Compound	Symmetry	Functional	Result
BaSr2Hf3O9	P-3m1	SevenNet-l3i5 (machine-learned potential)	cell volume V (Z = 1) 216.2 Å³; volume per atom 14.41 Å³
BaSrHfSnO₆	F4̄3m	SCAN	cell volume V 553.6 Å³; number of atoms in the cell 40
Zr₃MoN₆ (zirconium molybdenum nitride)	C2/m	r2SCAN	cell volume V 264.6 Å³; number of formula units Z 2
CsSiTe₃	P1̄	r2SCAN-L	cell volume V 404.3 Å³; number of formula units Z 2
BaCuNiP2	I-4m2	PBE	cell volume V 191.4 Å³; number of formula units Z 2
InAu₂Sb (indium gold antimonide)	P6̄m2	optB88-vdW	cell volume V (Z = 1) 96.40 Å³
211 MAX phase Nb₂CAl	-	r2SCAN+SOC	cell volume V (8 atoms) 116.4 Å³
SbAs₇O₁₂	P1	r2SCAN+D3(BJ)	cell volume V 307.4 Å³; number of atoms in the cell 20
intermetallic TaCu₂	Fd3̄m	ADP (force field)	cell volume V (Z = 8) 344.0 Å³
In₆P₅Sb	P3m1	PBEsol	cell volume V 321.6 Å³; number of formula units Z 1
SrNi₅Sb₃ (strontium nickel antimonide)	Cmcm	r2SCAN	cell volume V 639.4 Å³; number of atoms in the cell 36; volume per atom 17.76 Å³
GeBiSbTe₄	R3̄m	rVV10	cell volume V (hexagonal axes, 42 atoms) 1396 Å³
Sr₇Ge₅N₄	P2₁/m	r2SCAN+rVV10	cell volume V (Z = 2) 731.5 Å³; volume per atom 22.86 Å³
B2 MnZn	-	r2SCAN	cell volume V (2 atoms) 28.20 Å³
SnP₃ (tin triphosphide)	R3̄m	PET-OMat-S (machine-learned potential)	cell volume V (hexagonal axes, 24 atoms) 514.8 Å³
Li2SnN2	P-3m1	PBEsol+U	cell volume V 49.98 Å³; number of atoms in the cell 5